Computed values

Formula  Space group  Functional  Result
TiTaPt2  P4/mmm  DFT (r2SCAN)  Ti 3d projected DOS at the Fermi level (states/eV per Ti atom) 0.95; Ta 5d projected DOS at the Fermi level (states/eV per Ta atom) 0.99; Pt 5d projected DOS at the Fermi level (states/eV per Pt atom) 0.24
Ba2ZrIrO6  Fm-3m  DFT (r2SCAN)  Ba 5d projected DOS at the Fermi level (states/eV per Ba atom) 0.054; Zr 4d projected DOS at the Fermi level (states/eV per Zr atom) 0.041; Ir 5d projected DOS at the Fermi level (states/eV per Ir atom) 2.04; O 2p projected DOS at the Fermi level (states/eV per O atom) 0.22